Formula & Space group & Case & Functional & Remark & Result & experiment \\
\hline
Mn3FeP4 & Pm & - & r2SCAN & - & relative change in magnetic moment per unit volumetric strain, (dM/M)/(dV/V) 2.45; inverse volume compressibility 126 GPa & - \\
Ba-Pt-In compound Ba3Pt7In2 & R-3m & - & r2SCAN & - & unscreened free-carrier plasma energy ħω_p 3.36 eV; minimum unscreened ħω_p over polarizations 2.70 eV; first (lowest) plasmon energy 10.82 eV; localised surface plasmon Q factor (−ε_1/ε_2) for 633 nm light 0.10; solar absorptance α_s (opaque) 42 %; VLT (10 nm film) 26 % & - \\
nickel zirconium germanide (Ni2ZrGe) & Cmcm & - & r2SCAN & - & cell volume per atom 14 A^3/atom & - \\
BaCu2GeSe4 & I222 & +1.5% (001) biaxial strain, out-of-plane dimension fixed & HSE06 & - & calculated bandgap 1.4 eV & unstrained BaCu2GeSe4 (trigonal, P31): band gap 1.88 eV (single crystal) \\
sodium selenide (Na2Se2) & P6_3/mmc & p-type transport & r2SCAN + SOC & The undoped crystal's own electrons and holes change the coefficient by 10 μV/K or more up to 10¹⁸ per cm³ at 600 K and up to 10¹⁹ at 900 K, and the second set's often at heavier doping and lower temperature too. Those values, of which some even have their sign reversed, hang on the gap, and on giving electrons and holes the same relaxation time. r2SCAN usually makes a gap too narrow. HSE06 gives these bands a gap of 1.27 eV & Seebeck coefficient α for a doping density of 1e+19/cm³ at 900 K 516 μV K⁻¹; Seebeck coefficient α for a doping density of 1e+20/cm³ at 900 K 365 μV K⁻¹; Seebeck coefficient α for a doping density of 1e+21/cm³ at 900 K 187 μV K⁻¹ & - \\
black orthorhombic CsI3Pb & - & +1% (001) biaxial strain, out-of-plane dimension fixed & MACE-MPA-0 (machine-learned potential) & without LO-TO splitting & highest optical phonon frequency at Γ 122 cm⁻¹ & - \\
MnTaNbO6 & P42nm & - & r2SCAN+U & - & distance to the convex hull 25 meV atom⁻¹; mass density 6.63 g cm⁻³; formation enthalpy with spin-orbit coupling -2.905 eV per atom & - \\
Pd-Ni compound PdNi4 & I4/m & - & PBEsol & - & DOS near E_F (about ±0.4 eV) 1.476 states/eV per atom; near-E_F spin polarization -66.65 %; Γ-point frequency of the computational cell's topmost phonon branch 278.6 cm⁻¹; maximum atom-resolved spin moment 0.704 μ_B & - \\